* Tm2ReB6 (space group Pbam): r²SCAN mean interband ε2 from 800 to 2500 nm 18
* Pd3Cu2Ag3 (space group Immm): r²SCAN mean interband ε2 from 800 to 2500 nm 27
* ScRuSn (space group #139): r²SCAN mean interband ε2 from 800 to 2500 nm 16
* SrPd3Si2 (space group #74): r²SCAN mean interband ε2 from 800 to 2500 nm 26
* Zr6TiGa2 (space group #189): r²SCAN mean interband ε2 from 800 to 2500 nm 43
* CaVRh2 (space group P4/mmm): r²SCAN mean interband ε2 from 800 to 2500 nm 35
* Ba2Pt6SnGe (space group C2/m): r²SCAN mean interband ε2 from 800 to 2500 nm 31
* La4IrPS2 (space group #10): r2SCAN+rVV10 mean interband ε2 from 800 to 2500 nm 8.7